Q: What does DFT (r2SCAN) give for francium cesium potassium iodide (Fr₂CsK₃I₆) (space group C2/m, monoclinic)?
A: The crystal density is 3.846 g/cm3, the mean nearest-neighbour (NN) spacing is 3.664 Å, the lattice constant a is 9.104 Å, the b lattice parameter is 15.77 Å, the c-axis lattice parameter is 9.278 Å and the conventional unit-cell parameter β is 109.1 degrees.